First-principles data

PET-MAD (a learned potential that was trained on r2SCAN), at its own relaxed structure and not DFT's gives LBO (LiB3O5) (Pna21) a unit cell volume of 319.3 Å³ and a number of atoms in the cell of 36.